{"compound": "tetragonal Sr2Au3In4Bi", "space_group": "P-4m2", "method": "r2SCAN", "energy above hull [meV/atom]": 81, "cohesive energy [eV/atom]": 3.12, "states at Fermi level [per eV per atom]": 0.32, "unenhanced Sommerfeld coefficient [mJ/(mol K²)]": 7.6, "density [g/cm³]": 9.00, "formation energy with spin-orbit coupling [eV/atom]": -0.545}
{"compound": "rhombohedral Sc3Co2Ni7", "space_group": "R-3m", "method": "r2SCAN", "energy above hull [meV/atom]": 41, "cohesive energy [eV/atom]": 4.85, "states at Fermi level [per eV per atom]": 0.81, "unenhanced Sommerfeld coefficient [mJ/(mol K²)]": 23.0, "density [g/cm³]": 7.08}
{"compound": "trigonal TiMo3Fe8", "space_group": "P3m1", "method": "r2SCAN", "energy above hull [meV/atom]": 130, "cohesive energy [eV/atom]": 4.84, "states at Fermi level [per eV per atom]": 0.71, "unenhanced Sommerfeld coefficient [mJ/(mol K²)]": 19.9, "density [g/cm³]": 8.26}
{"compound": "orthorhombic Li6Sr3Pb5", "space_group": "Immm", "method": "r2SCAN", "energy above hull [meV/atom]": 26, "cohesive energy [eV/atom]": 2.58, "states at Fermi level [per eV per atom]": 0.32, "unenhanced Sommerfeld coefficient [mJ/(mol K²)]": 10.6, "density [g/cm³]": 6.12, "formation energy with spin-orbit coupling [eV/atom]": -0.543}
{"compound": "cubic Cr6AlP", "space_group": "Pm-3", "method": "r2SCAN", "energy above hull [meV/atom]": 164, "cohesive energy [eV/atom]": 3.55, "states at Fermi level [per eV per atom]": 0.60, "unenhanced Sommerfeld coefficient [mJ/(mol K²)]": 11.20, "density [g/cm³]": 6.51}
{"compound": "orthorhombic SrAg10In2", "space_group": "Fmmm", "method": "r2SCAN", "energy above hull [meV/atom]": 62, "cohesive energy [eV/atom]": 2.80, "states at Fermi level [per eV per atom]": 0.29, "unenhanced Sommerfeld coefficient [mJ/(mol K²)]": 8.7, "density [g/cm³]": 8.84}
{"compound": "Hf3P2", "space_group": "Pnma", "method": "r2SCAN", "energy above hull [meV/atom]": 0.0, "cohesive energy [eV/atom]": 6.43, "states at Fermi level [per eV per atom]": 0.41, "unenhanced Sommerfeld coefficient [mJ/(mol K²)]": 4.90, "density [g/cm³]": 11.08, "formation energy with spin-orbit coupling [eV/atom]": -1.264, "observed": "density 11.1 g/cm³ (X-ray)"}
{"compound": "tetragonal RbMgInBi2", "space_group": "I-4m2", "method": "r2SCAN+rVV10", "energy above hull [meV/atom]": 0.0, "cohesive energy [eV/atom]": 2.51, "states at Fermi level [per eV per atom]": 0.007, "unenhanced Sommerfeld coefficient [mJ/(mol K²)]": 0.080, "density [g/cm³]": 6.24, "formation energy with spin-orbit coupling [eV/atom]": -0.418}
{"compound": "Ba2AuSi3", "space_group": "Fmmm", "method": "r2SCAN", "energy above hull [meV/atom]": 0.0, "cohesive energy [eV/atom]": 4.24, "states at Fermi level [per eV per atom]": 0.16, "unenhanced Sommerfeld coefficient [mJ/(mol K²)]": 2.22, "density [g/cm³]": 5.87, "formation energy with spin-orbit coupling [eV/atom]": -0.669}
{"compound": "rhombohedral Sc4Ni3Pt", "space_group": "R-3m", "method": "r2SCAN", "energy above hull [meV/atom]": 5, "cohesive energy [eV/atom]": 5.16, "states at Fermi level [per eV per atom]": 0.67, "unenhanced Sommerfeld coefficient [mJ/(mol K²)]": 12.56, "density [g/cm³]": 7.08, "formation energy with spin-orbit coupling [eV/atom]": -0.683}
{"compound": "orthorhombic MgPdAu", "space_group": "Cmcm", "method": "r2SCAN", "energy above hull [meV/atom]": 35, "cohesive energy [eV/atom]": 3.64, "states at Fermi level [per eV per atom]": 0.26, "unenhanced Sommerfeld coefficient [mJ/(mol K²)]": 1.83, "density [g/cm³]": 11.06, "formation energy with spin-orbit coupling [eV/atom]": -0.566}
{"compound": "triclinic RhInGa3", "space_group": "P1", "method": "r2SCAN", "energy above hull [meV/atom]": 60, "cohesive energy [eV/atom]": 3.57, "states at Fermi level [per eV per atom]": 0.30, "unenhanced Sommerfeld coefficient [mJ/(mol K²)]": 3.55, "density [g/cm³]": 7.31}
{"compound": "hexagonal Hf5ZnBi3", "space_group": "P6_3/mcm", "method": "r2SCAN", "energy above hull [meV/atom]": 13, "cohesive energy [eV/atom]": 4.70, "states at Fermi level [per eV per atom]": 0.39, "unenhanced Sommerfeld coefficient [mJ/(mol K²)]": 8.19, "density [g/cm³]": 13.61, "formation energy with spin-orbit coupling [eV/atom]": -0.207}
{"compound": "rhombohedral Na5Ce3Te8", "space_group": "R-3m", "method": "r2SCAN+rVV10", "energy above hull [meV/atom]": 41, "cohesive energy [eV/atom]": 3.77, "states at Fermi level [per eV per atom]": 0.70, "unenhanced Sommerfeld coefficient [mJ/(mol K²)]": 26.4, "density [g/cm³]": 5.00, "formation energy with spin-orbit coupling [eV/atom]": -1.350}
{"compound": "tetragonal Ag3AuZn4", "space_group": "I4/mmm", "method": "r2SCAN", "energy above hull [meV/atom]": 19, "cohesive energy [eV/atom]": 2.33, "states at Fermi level [per eV per atom]": 0.22, "unenhanced Sommerfeld coefficient [mJ/(mol K²)]": 4.16, "density [g/cm³]": 10.44, "formation energy with spin-orbit coupling [eV/atom]": -0.090}
{"compound": "orthorhombic Ba3NbAs4", "space_group": "Pnma", "method": "r2SCAN+rVV10", "energy above hull [meV/atom]": 25, "cohesive energy [eV/atom]": 4.37, "states at Fermi level [per eV per atom]": 0.13, "unenhanced Sommerfeld coefficient [mJ/(mol K²)]": 2.48, "density [g/cm³]": 5.36}
{"compound": "ZrPd2Zn", "space_group": "Fm-3m", "method": "r2SCAN", "energy above hull [meV/atom]": 35, "cohesive energy [eV/atom]": 4.51, "states at Fermi level [per eV per atom]": 0.57, "unenhanced Sommerfeld coefficient [mJ/(mol K²)]": 5.40, "density [g/cm³]": 9.41}
{"compound": "tetragonal Ti9Ni2Ru18B8", "space_group": "P4/mbm", "method": "r2SCAN", "energy above hull [meV/atom]": 37, "cohesive energy [eV/atom]": 6.37, "states at Fermi level [per eV per atom]": 0.43, "unenhanced Sommerfeld coefficient [mJ/(mol K²)]": 37.0, "density [g/cm³]": 8.96}
{"compound": "LiMgTl", "space_group": "P63/mmc", "method": "r2SCAN", "energy above hull [meV/atom]": 0.0, "cohesive energy [eV/atom]": 2.00, "states at Fermi level [per eV per atom]": 0.31, "unenhanced Sommerfeld coefficient [mJ/(mol K²)]": 2.19, "density [g/cm³]": 6.35, "formation energy with spin-orbit coupling [eV/atom]": -0.246}
{"compound": "V2Ga2Al7", "space_group": "C2/m", "method": "r2SCAN", "energy above hull [meV/atom]": 87, "cohesive energy [eV/atom]": 3.81, "states at Fermi level [per eV per atom]": 0.39, "unenhanced Sommerfeld coefficient [mJ/(mol K²)]": 10.1, "density [g/cm³]": 4.19}
{"compound": "Nb3V2W2", "space_group": "C2/m", "method": "r2SCAN", "energy above hull [meV/atom]": 79, "cohesive energy [eV/atom]": 6.36, "states at Fermi level [per eV per atom]": 1.10, "unenhanced Sommerfeld coefficient [mJ/(mol K²)]": 18.13, "density [g/cm³]": 11.06, "formation energy with spin-orbit coupling [eV/atom]": 0.013}
{"compound": "orthorhombic Hf3Ir2Zn", "space_group": "Cmmm", "method": "r2SCAN", "energy above hull [meV/atom]": 77, "cohesive energy [eV/atom]": 6.54, "states at Fermi level [per eV per atom]": 0.62, "unenhanced Sommerfeld coefficient [mJ/(mol K²)]": 8.76, "density [g/cm³]": 15.6, "formation energy with spin-orbit coupling [eV/atom]": -0.746}
{"compound": "tetragonal HfTiMoCu", "space_group": "P4mm", "method": "r2SCAN", "energy above hull [meV/atom]": 35, "cohesive energy [eV/atom]": 5.26, "states at Fermi level [per eV per atom]": 0.86, "unenhanced Sommerfeld coefficient [mJ/(mol K²)]": 8.12, "density [g/cm³]": 9.82, "formation energy with spin-orbit coupling [eV/atom]": -0.117}
{"compound": "monoclinic Ti6Pt5Ga", "space_group": "C2/m", "method": "r2SCAN", "energy above hull [meV/atom]": 22, "cohesive energy [eV/atom]": 5.86, "states at Fermi level [per eV per atom]": 0.59, "unenhanced Sommerfeld coefficient [mJ/(mol K²)]": 16.7, "density [g/cm³]": 11.96, "formation energy with spin-orbit coupling [eV/atom]": -0.908}